Task: estimate the r²SCAN result for MgCd2ZnS4 [Pmmm, orthorhombic].
Answer: conventional cell volume 150.4 Å³ and number of formula units Z 1